Calculated properties

Ca6Rh2Au in #71 by r²SCAN -> unit cell volume (36 atoms) 977.0 Å³
Pb3CdSe4 in C2/m by rSCAN -> volume of the conventional unit cell (Z = 2) 442.5 Å³, volume per atom 27.66 Å³
PbSiC2 in #115 by LDA -> cell volume (Z = 1) 54.53 Å³, volume per atom 13.63 Å³
Mg2NiRh4PtB2 in #127 by r²SCAN -> unit cell volume (20 atoms) 253.4 Å³, volume per atom 12.67 Å³
ordered Sc0.875Ga0.125N in #139 by HSE -> unit-cell volume (32 atoms) 355.3 Å³
TlBiO2 in #129 by r²SCAN+rVV10 -> unit cell volume 156.5 Å³, number of formula units Z 2
Nb4V2Ga3N3 in #15 by r²SCAN -> unit cell volume 639.8 Å³, number of formula units Z 4, volume per atom 13.33 Å³
bixbyite-type terbium sesquioxide by r²SCAN -> unit-cell volume 1217 Å³, number of formula units Z 16, volume per atom 15.21 Å³